r²SCAN+DMFT at 600 K with a fixed double counting run on Ti5GeSi2 (Cmcm, No. 63), double counting: fixed, bands: r2scan, kelvin: 600 finished: share of the density of states projected onto magnetic ions at the poorer gap edge in dynamical mean-field theory (0 if there is no gap or a wide band sets it) = 0.00 %, electronic heat capacity coefficient by DMFT = 11.92 mJ/(mol K²)
PBEsol+DMFT at 600 K with a fixed double counting run on ZrTiMn4 (F-43m, No. 216), double counting: fixed, bands: pbesol, kelvin: 600 finished: share of the density of states projected onto magnetic ions at the poorer gap edge in dynamical mean-field theory (0 if there is no gap or a wide band sets it) = 0.00 %, electronic heat capacity coefficient by DMFT = 47.4 mJ/(mol K²)
PBEsol+DMFT at 600 K with a fixed double counting run on AuBe5-type HfNi5 finished: share of the density of states projected onto magnetic ions at the poorer gap edge in dynamical mean-field theory (0 if there is no gap or a wide band sets it) = 0.00 %, electronic heat capacity coefficient by DMFT = 28.08 mJ/(mol K²)
PBEsol+DMFT at 600 K with a fixed double counting run on V3In2C (P4132, No. 213) finished: share of the density of states projected onto magnetic ions at the poorer gap edge in dynamical mean-field theory (0 if there is no gap or a wide band sets it) = 0.00 %, electronic heat capacity coefficient by DMFT = 13.62 mJ/(mol K²)
PBEsol+DMFT at 600 K with a fixed double counting run on Ti4N (Cmmm, No. 65) finished: share of the density of states projected onto magnetic ions at the poorer gap edge in dynamical mean-field theory (0 if there is no gap or a wide band sets it) = 0.00 %, electronic heat capacity coefficient by DMFT = 8.40 mJ/(mol K²)
PBEsol+DMFT at 600 K with a fixed double counting run on V4GaC3 (P63/mmc, No. 194) finished: share of the density of states projected onto magnetic ions at the poorer gap edge in dynamical mean-field theory (0 if there is no gap or a wide band sets it) = 0.00 %, electronic heat capacity coefficient by DMFT = 7.464 mJ/(mol K²)
PBEsol+DMFT at 600 K with a fixed double counting run on Co2VAl (Fm-3m) finished: share of the density of states projected onto magnetic ions at the poorer gap edge in dynamical mean-field theory (0 if there is no gap or a wide band sets it) = 0.00 %, electronic heat capacity coefficient by DMFT = 37.2 mJ/(mol K²)
r²SCAN+DMFT at 600 K with a fixed double counting run on Lu3ScV4Ge4 (P4mm, No. 99), double counting: fixed, bands: r2scan, kelvin: 600 finished: share of the density of states projected onto magnetic ions at the poorer gap edge in dynamical mean-field theory (0 if there is no gap or a wide band sets it) = 0.00 %, electronic heat capacity coefficient by DMFT = 50 mJ/(mol K²)